DFT results

Calculations on GaBa$_{2}$LiS$_{4}$ [P2$_{1}$/m] with r²SCAN+rVV10 yield a rms displacement at 298 K (Ga, a) of 0.092 Å, a rms displacement at 298 K (Ga, b) of 0.099 Å, a rms displacement at 298 K (Ga, c) of 0.093 Å, a rms displacement at 298 K (S, a) of 0.108 Å, a rms displacement at 298 K (S, b) of 0.141 Å and a rms displacement at 298 K (S, c) of 0.104 Å.
With r²SCAN shifted to the HSE06 gap, we obtain for HfCrCuSe$_{4}$ [Imma] a calculated onset above band gap of 0.09 eV, an onset of direct absorption at 10 per μm of 1.69 eV, a direct absorption at 589 nm of 19 per μm and an efficiency of an ideal solar cell 0.5 μm thick by direct absorption of 22.4 %.
With r²SCAN+rVV10, we obtain for AlCuP$_{2}$Se$_{6}$ [R3] a highest phonon frequency of 486 cm-1, a mean phonon frequency of 199 cm-1, a Debye temperature of the mean phonon frequency of 381 K, a widest phonon gap of 53 cm-1, a zero point energy of 37.0 meV/atom and an isochoric specific heat at 298 K of 0.360 J/(g K).
Calculations on cubic Yb (100) deposited on rhombohedral RbLaO$_{2}$ (10-14) with r²SCAN+rVV10 (remark: this method failed a lab check: work of separation) yield a work of separation of 1.10 J/m².
With HISS, we obtain for Al$_{2}$PtMo$_{5}$ [P-4m2] a calculated band gap of 0.00 eV.
Calculations on Mo6PrSe8 [R-3] with DFT-r2SCAN yield a unscreened plasma energy of free electrons of 1.19 eV, a least unscreened plasma energy over polarisations of 0.82 eV, a lowest plasmon of 19.64 eV, a sunlight absorbed by an opaque piece of 61 %, a daylight through a 10 nm film of 31 % and a width of hyperbolic range of 0.00 eV.
Calculations on Ga$_{2}$Au$_{3}$Cu [Pmmn] with DFT-r2SCAN yield a states at the Fermi level of 0.32 per eV per atom.
Calculations on the Al$_{0.5}$Si$_{0.5}$O$_{1.5}$N$_{0.17}$/GaN heterojunction with r²SCAN with hybrid band edges (remark: a learned potential made the glass) yield a hole barrier of 1.074 eV.